formula & space group & theory & remark & magnetic moment [μB per formula unit] \\
\hline
Ba₃C₃FeN₃ & P6₃/m & DFT (r2SCAN) & - & 0.00 \\
Co₃Fe₂Pt₃ & Pmmm & DFT (PBEsol) & - & 12.14 \\
GaRu₃Sc₂ & R3̄m & DFT (r2SCAN) & - & 1.89 \\
MnZn₁₅ & P6̄m2 & DFT (r2SCAN) & - & 3.42 \\
Mn₂N₃P & Imm2 & r2SCAN+rVV10 & - & 0.00 \\
MnO₁₆TeTi₆ & Fmmm & r2SCAN+U & the magnetic order is undecided & 0.00 \\
MgAsH & Ama2 & DFT (r2SCAN) & - & 0.00 \\
Au₃Mn & I4/mmm & DFT-LDA & other calculations of this phase find no net moment & 4.20 \\
Cu₇Nb & Fm3̄m & AM05 & - & 1.61 \\
La₂Te₄V & C2/m & r2SCAN+rVV10 & the magnetic order is undecided & 0.01 \\
MnZnPd2 & Pmmm & DFT (PBE) & other calculations of this phase find no net moment & 4.36 \\
Cl₇GaRb₂ & P2₁/m & hybrid DFT (HSE06) & - & 0.00 \\
MgFe5O8 & F-43m & r2SCAN+U & - & 16.00 \\
Sb₂TlZn₂ & I4cm & r2SCAN+rVV10 & - & 0.00 \\
LuO₆RaSrTa & R3 & DFT (r2SCAN) & - & 0.00 \\
I₈PuRb₆ & R3̄ & r2SCAN+U & - & 6.0 \\
AgF₄Na & I4/mcm & DFT (r2SCAN) & - & 0.00 \\
Ca2As2O7 & Imma & DFT (r2SCAN) & - & 0.00 \\
KLa2FeO4 & P-6m2 & r2SCAN+U & - & 0.00 \\
Cu₅F₂LiNa₄O₆ & P2₁/m & r2SCAN+U & the magnetic order is undecided & 2.00 \\
Co₃InMg₂ & Cmmm & hybrid DFT (HSE06) & another spin order may be lower & 5.61 \\
Cl₂MnN₂Pr₂ & I4/mmm & DFT (PBEsol) & another spin order may be lower & 7.13 \\
HgLi₂Tl & P4/mmm & r2SCAN+rVV10 & - & 0.00 \\
L21 AlFe₂Ta & - & DFT (r2SCAN) & - & 0.00 \\
Cu3I4 & P-43m & r2SCAN+D4 & - & 0.00 \\
Co₆PdPtSi₄ & Pm & r2SCAN+rVV10 & another spin order may be lower & 4.75 \\
O₇TiW₂ & P2₁ & r2SCAN+U+rVV10 & - & 0.00 \\
AuCo₂CuNiPt₃ & P1̄ & hybrid DFT (HSE06) & another spin order may be lower & 5.69 \\
Cs₂F₆MgMn & P6₃mc & r2SCAN+U & the magnetic order is undecided & 0.00 \\
LiPd₂Sn & Fm3̄m & DFT (r2SCAN) & - & 0.00 \\
GeNb₂V₃ & R3̄m & DFT (r2SCAN) & - & 0.00 \\
RaAcS2 & R-3m & DFT (r2SCAN) & - & 0.00 \\